Q: What does SCAN give for ordered Ge0.25Si0.75 [R3m, rhombohedral]?
A: The volume of the unit cell (hexagonal axes) is 247.6 Å³ and the number of atoms in the cell is 12.

Q: What does r2SCAN+rVV10 give for AlBNSb [P3m1]?
A: The cell volume is 134.2 Å³ and the number of atoms in the cell is 8.

Task: estimate the DFT (PBEsol) result for TaAl2C2 [Imm2, orthorhombic].
Answer: volume of the unit cell 117.1 Å³ and number of atoms in the cell 10

Q: What does DFT (PBEsol) give for Sr2PbZrO6 [P4/mmm]?
A: The unit-cell volume (Z = 1) is 145.8 Å³ and the volume per atom is 14.58 Å³.

Task: estimate the r2SCAN+rVV10 result for zircon-type lutetium orthovanadate [I41/amd, tetragonal].
Answer: volume of the unit cell 303.1 Å³ and number of atoms in the cell 24

Task: estimate the r2SCAN meta-GGA result for Mg2In [P-62m].
Answer: unit cell volume (9 atoms) 203.7 Å³

Task: estimate the DFT (PBEsol) result for Sn2Cd2Sr [P21/m, monoclinic].
Answer: cell volume V (Z = 2) 273.9 Å³

Task: estimate the r2SCAN meta-GGA result for In2Au3Pd6Sb [Immm, orthorhombic].
Answer: conventional cell volume (24 atoms) 406.2 Å³

Q: What does r2SCAN meta-GGA give for AlPd2Pt [I4/mcm, tetragonal]?
A: The conventional cell volume (Z = 4) is 233.0 Å³.

Task: estimate the r2SCAN+rVV10 result for L21 TiCo2Si.
Answer: volume of the conventional unit cell (Z = 4) 185.3 Å³

Task: estimate the PET-OMat-S (machine-learned potential) result for AuFeZr2 [Pmc21, orthorhombic].
Answer: conventional cell volume 149.0 Å³, number of formula units Z 2 and volume per atom 18.62 Å³

Q: What does PET-OMat-S (machine-learned potential) give for Cu2CdSnSe4 (copper cadmium tin selenide) [Amm2, orthorhombic]?
A: The volume of the conventional unit cell is 408.7 Å³, the number of atoms in the cell is 16 and the volume per atom is 25.54 Å³.